Computed values

silver magnesium indium selenide AgMg2InSe4 (space group Cm)
functional: r2SCAN+rVV10
root-mean-square displacement of Ag along one axis at 298 K: 0.220 Å
root-mean-square displacement of Mg along one axis at 298 K: 0.144 Å
root-mean-square displacement of In along one axis at 298 K: 0.141 Å
root-mean-square displacement of Se along one axis at 298 K: 0.144 Å

α-cadmium sulphate
functional: r²SCAN
root-mean-square displacement of Cd along one axis at 298 K: 0.115 Å
root-mean-square displacement of S along one axis at 298 K: 0.092 Å
root-mean-square displacement of O along one axis at 298 K: 0.121 Å